CsZnVP<sub>6</sub>O<sub>18</sub> (P1, no. 1) was studied in r²SCAN+U shifted to the HSE06 gap, where its onset of direct absorption at 1 per μm equals 4.96 eV, its calculated onset above band gap equals 1.49 eV, its onset of direct absorption at 10 per μm equals 8.05 eV, its direct absorption at 589 nm equals 0.00 per μm and its efficiency of an ideal solar cell 0.5 μm thick by direct absorption equals 0.2 %.

Within r²SCAN shifted to the HSE06 gap + spin-orbit coupling, LaNpO<sub>4</sub>(OH)<sub>2</sub> (P-1, no. 2) is found to have an onset of direct absorption at 1 per μm of 3.13 eV, a calculated onset above band gap of 0.11 eV, an onset of direct absorption at 10 per μm of 4.38 eV, a direct absorption at 589 nm of 0.00 per μm and an efficiency of an ideal solar cell 0.5 μm thick by direct absorption of 2.9 %.

Within r²SCAN shifted to the HSE06 gap, colquiriite-type LiCaGaF<sub>6</sub> is found to have an onset of direct absorption at 1 per μm of 9.30 eV, a calculated onset above band gap of 0.14 eV, an onset of direct absorption at 10 per μm of 9.73 eV, a direct absorption at 589 nm of 0.00 per μm and an efficiency of an ideal solar cell 0.5 μm thick by direct absorption of 0.0 %.

Within r²SCAN+rVV10 shifted to the HSE06 gap, GeS<sub>2</sub>F<sub>12</sub> (Pnnm, no. 58) is found to have an onset of direct absorption at 1 per μm of 7.31 eV, a calculated onset above band gap of 0.06 eV, an onset of direct absorption at 10 per μm of 7.51 eV, a direct absorption at 589 nm of 0.00 per μm and an efficiency of an ideal solar cell 0.5 μm thick by direct absorption of 0.0 %.

Within r²SCAN shifted to the HSE06 gap, Ra<sub>2</sub>La<sub>4</sub>CuPtO<sub>10</sub> (Cmmm, no. 65) is found to have an onset of direct absorption at 1 per μm of 3.30 eV, a calculated onset above band gap of 0.02 eV, an onset of direct absorption at 10 per μm of 5.01 eV, a direct absorption at 589 nm of 0.00 per μm and an efficiency of an ideal solar cell 0.5 μm thick by direct absorption of 1.9 %.

Rb2KYCl6 (P21/c) was studied in r²SCAN+rVV10 shifted to the HSE06 gap, where its onset of direct absorption at 1 per μm equals 6.94 eV, its calculated onset above band gap equals 0.08 eV, its onset of direct absorption at 10 per μm equals 7.05 eV, its direct absorption at 589 nm equals 0.00 per μm and its efficiency of an ideal solar cell 0.5 μm thick by direct absorption equals 0.0 %.

Pb<sub>2</sub>TmSbO<sub>6</sub> (C2/m, no. 12) was studied in r²SCAN shifted to the HSE06 gap (remark: 4f levels left out), where its onset of direct absorption at 1 per μm equals 3.58 eV, its calculated onset above band gap equals 0.16 eV, its onset of direct absorption at 10 per μm equals 4.46 eV, its direct absorption at 589 nm equals 0.00 per μm and its efficiency of an ideal solar cell 0.5 μm thick by direct absorption equals 0.8 %.

Within r²SCAN shifted to the HSE06 gap, Bi4Nb2O11 (P-1) is found to have an onset of direct absorption at 1 per μm of 3.61 eV, a calculated onset above band gap of 0.13 eV, an onset of direct absorption at 10 per μm of 4.24 eV, a direct absorption at 589 nm of 0.00 per μm and an efficiency of an ideal solar cell 0.5 μm thick by direct absorption of 0.8 %.

AgBi(CO<sub>3</sub>)<sub>2</sub> (C2/c, no. 15) was studied in r²SCAN shifted to the HSE06 gap, where its onset of direct absorption at 1 per μm equals 4.76 eV, its calculated onset above band gap equals 0.29 eV, its onset of direct absorption at 10 per μm equals 5.64 eV, its direct absorption at 589 nm equals 0.00 per μm and its efficiency of an ideal solar cell 0.5 μm thick by direct absorption equals 0.0 %.

Within r²SCAN shifted to the HSE06 gap, double perovskite Ca<sub>2</sub>ScTaO<sub>6</sub> is found to have an onset of direct absorption at 1 per μm of 5.56 eV, a calculated onset above band gap of 0.10 eV, an onset of direct absorption at 10 per μm of 5.77 eV, a direct absorption at 589 nm of 0.00 per μm and an efficiency of an ideal solar cell 0.5 μm thick by direct absorption of 0.0 %.

Sm<sub>2</sub>UO<sub>6</sub> (Immm, no. 71) was studied in r²SCAN shifted to the HSE06 gap (remark: 4f levels left out), where its onset of direct absorption at 1 per μm equals 3.72 eV, its calculated onset above band gap equals 0.60 eV, its onset of direct absorption at 10 per μm equals 3.96 eV, its direct absorption at 589 nm equals 0.00 per μm and its efficiency of an ideal solar cell 0.5 μm thick by direct absorption equals 0.9 %.

KInGa<sub>2</sub>Br<sub>8</sub> (P-3, no. 147) was studied in r²SCAN+rVV10 shifted to the HSE06 gap, where its onset of direct absorption at 1 per μm equals 3.64 eV, its calculated onset above band gap equals 0.03 eV, its onset of direct absorption at 10 per μm equals 4.02 eV, its direct absorption at 589 nm equals 0.00 per μm and its efficiency of an ideal solar cell 0.5 μm thick by direct absorption equals 0.7 %.